Calculated properties

PBEsol predicts that AlB2-type zirconium diboride has a unit cell volume (Z = 1) of 30.23 Å³ and a volume per atom of 10.08 Å³.
MACE-MPA-0 (machine-learned potential) gives IrCoCu2Al6 (P3m1) a unit cell volume (Z = 1) of 148.0 Å³ and a volume per atom of 14.80 Å³.
PBE predicts that TbTmF6 (Fm-3m) has a unit cell volume of 662.7 Å³, a number of formula units Z of 4 and a volume per atom of 20.71 Å³.
PBEsol gives GeTiO3 (Pm-3m) a unit cell volume (Z = 1) of 56.51 Å³.